DFT results

- SiGe (110)/PtBi₂ interface: r2SCAN energy per unit interface area 0.95 J m⁻²